Simulation summary

1. C15H19AuClN3O (#4): r2SCAN+rVV10 cell volume V 787.2 Å³, number of atoms in the cell 80, volume per atom 9.840 Å³
2. Ag2ZnF4 (#82): r²SCAN unit cell volume 285.5 Å³, number of formula units Z 2
3. Ga2InSb3 (P3m1): PBE+D3(BJ) unit cell volume 187.9 Å³, number of atoms in the cell 6, volume per atom 31.32 Å³
4. VPd2Ag (#123): optPBE-vdW unit cell volume 62.03 Å³, number of formula units Z 1
5. BaRh4Ge4 (I4/m): r²SCAN volume of the unit cell (Z = 2) 339.3 Å³
6. PbSiGe2 (#160): MACE-MPA-0 (machine-learned potential) unit-cell volume (hexagonal axes, 12 atoms) 317.3 Å³, volume per atom 26.44 Å³
7. pyrite-type TiO2 (#205): rigid-ion Morse (force field) unit cell volume (12 atoms) 119.1 Å³
8. PdPt3Ge4 (#6): LDA unit-cell volume (8 atoms) 127.3 Å³
9. Zr2Ag4Zn3 (#69): PBEsol unit cell volume (Z = 4) 593.1 Å³, volume per atom 16.47 Å³
10. ZrNiAgAl (P-6m2): EAM (force field) volume of the unit cell 140.8 Å³, number of atoms in the cell 8
11. ZrNb3N4 (R-3m): PBE unit cell volume (hexagonal axes) 266.3 Å³, number of atoms in the cell 24
12. cubic perovskite CsPbF3: r²SCAN volume of the unit cell 110.7 Å³, number of atoms in the cell 5
13. BSb (#136): r²SCAN cell volume V (Z = 4) 152.4 Å³
14. IrCo3CuAl3 (#99): MACE-MPA-0 (machine-learned potential) unit cell volume 99.67 Å³, number of formula units Z 1, volume per atom 12.46 Å³
15. Na5AuBr3Cl (#8): r²SCAN unit cell volume (20 atoms) 505.9 Å³
16. Sm2AlGe6 (#12): r²SCAN volume of the unit cell (Z = 4) 746.3 Å³, volume per atom 20.73 Å³
17. CuTiF6 (P2/c): r2SCAN+U+rVV10 unit cell volume 193.0 Å³, number of formula units Z 2
18. Ta4HgC2PS2 (#187): r²SCAN unit cell volume (10 atoms) 169.1 Å³
19. cubic Laves phase Au2Bi: PBEsol volume of the unit cell (24 atoms) 501.0 Å³
20. Al2B5N4P3 (#44): PBEsol cell volume (28 atoms) 265.8 Å³, volume per atom 9.494 Å³
21. Li2CaMgCl6 (#146): SevenNet-l3i5 (machine-learned potential) volume of the conventional unit cell (hexagonal axes, 30 atoms) 664.1 Å³
22. Ta4Pt5Pd (#123): PBEsol volume of the conventional unit cell (Z = 1) 157.0 Å³
23. ZrMoS4 (P-6m2): PBE+D3(BJ) unit cell volume (Z = 1) 115.6 Å³
24. BaSr2MgSb2O (#107): HSE06 unit-cell volume (14 atoms) 422.4 Å³
25. Sc4CSe3 (#65): HSE06 unit cell volume (16 atoms) 293.1 Å³, volume per atom 18.32 Å³
26. AlB2N2P (#187): LDA cell volume 152.0 Å³, number of atoms in the cell 12
27. As8Te9 (#166): LDA conventional cell volume (hexagonal axes, Z = 3) 1328 Å³, volume per atom 26.04 Å³
28. Ti3LiAl2 (#65): PET-OMAD-S (machine-learned potential) cell volume V (Z = 2) 187.8 Å³
29. ordered AgCl0.6Br0.4 (#71): GFN1-xTB (tight binding) unit cell volume 461.8 Å³, number of atoms in the cell 20
30. Hf3Ti (#194): r²SCAN unit cell volume 168.9 Å³, number of formula units Z 2, volume per atom 21.11 Å³
31. Ca2TmPaO6 (#146): r²SCAN volume of the conventional unit cell (hexagonal axes, 30 atoms) 437.4 Å³, volume per atom 14.58 Å³
32. Ti4Mo3 (C2/m): r²SCAN unit-cell volume 225.3 Å³, number of formula units Z 2, volume per atom 16.09 Å³